With r2SCAN, we obtain for Ba2SrF8 (C2/m) a rms displacement at 298 K (Ba, a) of 0.105 Å, a rms displacement at 298 K (Ba, b) of 0.093 Å, a rms displacement at 298 K (Ba, c) of 0.096 Å, a rms displacement at 298 K (Sr, a) of 0.092 Å, a rms displacement at 298 K (Sr, b) of 0.114 Å and a rms displacement at 298 K (Sr, c) of 0.097 Å.
Calculations on ZnSnSi₂O₆ (C2/c, no. 15) with HSE06 yield a theoretical least direct gap of 4.35 eV, a theoretical band gap with spin-orbit coupling of 4.24 eV and a theoretical least direct gap with spin-orbit coupling of 4.33 eV.